DFT results

r2SCAN+rVV10 gives K3SbS3 (space group P213) (at 300 K) a frequency at which the normalised accumulated lattice thermal conductivity for 100 nm crystallites reaches 50% of 29 cm⁻¹ and a frequency at which the normalised accumulated lattice thermal conductivity for 100 nm crystallites reaches 90% of 96 cm⁻¹.
DFT-r2SCAN predicts that LaTaO$_4$ (lanthanum orthotantalate) (space group C2/c, monoclinic) (at a temperature of 300 K) has a frequency at which the normalised accumulated lattice thermal conductivity for 100 nm crystallites reaches 50% of 85 cm⁻¹ and a frequency at which the normalised accumulated lattice thermal conductivity for 100 nm crystallites reaches 90% of 371 cm⁻¹.
DFT-r2SCAN gives Ba$_3$Y$_2$Cu$_2$PtO$_{10}$ (space group C2/m, monoclinic) (at a temperature of 600 K) a frequency at which the normalised accumulated lattice thermal conductivity for 100 nm crystallites reaches 50% of 63 cm⁻¹ and a frequency at which the normalised accumulated lattice thermal conductivity for 100 nm crystallites reaches 90% of 315 cm⁻¹.
DFT-r2SCAN gives CuGaTeS (space group I2$_1$2$_1$2$_1$, orthorhombic) (at a temperature of 600 K) a frequency at which the normalised accumulated lattice thermal conductivity for 100 nm crystallites reaches 50% of 42 cm⁻¹ and a frequency at which the normalised accumulated lattice thermal conductivity for 100 nm crystallites reaches 90% of 72 cm⁻¹.
DFT-r2SCAN predicts that PbPa$_2$O$_6$ (space group P-3m1, trigonal) (at a temperature of 300 K) has a frequency at which the normalised accumulated lattice thermal conductivity for 100 nm crystallites reaches 50% of 94 cm⁻¹ and a frequency at which the normalised accumulated lattice thermal conductivity for 100 nm crystallites reaches 90% of 417 cm⁻¹.
DFT-r2SCAN predicts that BiNiIO6 (space group P-31c) (at 300 K) has a frequency at which the normalised accumulated lattice thermal conductivity for 100 nm crystallites reaches 50% of 73 cm⁻¹ and a frequency at which the normalised accumulated lattice thermal conductivity for 100 nm crystallites reaches 90% of 303 cm⁻¹.
DFT-r2SCAN predicts that LiCdBO$_3$ (lithium cadmium borate) (space group P-6, hexagonal) (at a temperature of 600 K) has a frequency at which the normalised accumulated lattice thermal conductivity for 100 nm crystallites reaches 50% of 62 cm⁻¹ and a frequency at which the normalised accumulated lattice thermal conductivity for 100 nm crystallites reaches 90% of 259 cm⁻¹.
r2SCAN+rVV10 gives Ca$_2$MgBiSb (space group Cmc2$_1$, orthorhombic) (at a temperature of 300 K) a frequency at which the normalised accumulated lattice thermal conductivity for 100 nm crystallites reaches 50% of 45 cm⁻¹ and a frequency at which the normalised accumulated lattice thermal conductivity for 100 nm crystallites reaches 90% of 163 cm⁻¹.
r2SCAN+rVV10 predicts that CrSe$_2$ (chromium diselenide) (space group R3m, rhombohedral) (at a temperature of 600 K) has a frequency at which the normalised accumulated lattice thermal conductivity for 100 nm crystallites reaches 50% of 79 cm⁻¹ and a frequency at which the normalised accumulated lattice thermal conductivity for 100 nm crystallites reaches 90% of 123 cm⁻¹.
DFT-r2SCAN gives CaGe(PO$_4$)$_2$ (space group C2/c, monoclinic) (at a temperature of 600 K) a frequency at which the normalised accumulated lattice thermal conductivity for 100 nm crystallites reaches 50% of 93 cm⁻¹ and a frequency at which the normalised accumulated lattice thermal conductivity for 100 nm crystallites reaches 90% of 437 cm⁻¹.
DFT-r2SCAN predicts that TaMnFeGe (space group F-43m, cubic) (at a temperature of 600 K) has a frequency at which the normalised accumulated lattice thermal conductivity for 100 nm crystallites reaches 50% of 116 cm⁻¹ and a frequency at which the normalised accumulated lattice thermal conductivity for 100 nm crystallites reaches 90% of 242 cm⁻¹.
DFT-r2SCAN predicts that Ca$_6$Sn$_2$Ge (space group P-62m, hexagonal) (at a temperature of 300 K) has a frequency at which the normalised accumulated lattice thermal conductivity for 100 nm crystallites reaches 50% of 53 cm⁻¹ and a frequency at which the normalised accumulated lattice thermal conductivity for 100 nm crystallites reaches 90% of 134 cm⁻¹.
r2SCAN+rVV10 predicts that Pt2Te3 (space group R-3m) (at 600 K) has a frequency at which the normalised accumulated lattice thermal conductivity for 100 nm crystallites reaches 50% of 58 cm⁻¹ and a frequency at which the normalised accumulated lattice thermal conductivity for 100 nm crystallites reaches 90% of 94 cm⁻¹.
DFT-r2SCAN predicts that Na$_2$ZnSi$_2$O$_6$ (space group Fdd2, orthorhombic) (at a temperature of 600 K) has a frequency at which the normalised accumulated lattice thermal conductivity for 100 nm crystallites reaches 50% of 62 cm⁻¹ and a frequency at which the normalised accumulated lattice thermal conductivity for 100 nm crystallites reaches 90% of 420 cm⁻¹.
r2SCAN+rVV10 gives AgScSnSe$_4$ (space group Imma, orthorhombic) (at a temperature of 300 K) a frequency at which the normalised accumulated lattice thermal conductivity for 100 nm crystallites reaches 50% of 35 cm⁻¹ and a frequency at which the normalised accumulated lattice thermal conductivity for 100 nm crystallites reaches 90% of 145 cm⁻¹.